DFT results

Compound, Space group, System, Method, Remark, Result
Th3SbAs3, P4/nmm, -, r2SCAN+rVV10, -, volume per atom 26.9 A^3/atom
Mg4Se3S, Pmn21, "Se vacancy, site 2a at 0 0.16 0.62", r2SCAN+rVV10 with HSE06 band edges, further charges may be stable, emission FWHM at room temperature for hole capture in charge state 0 0.61 eV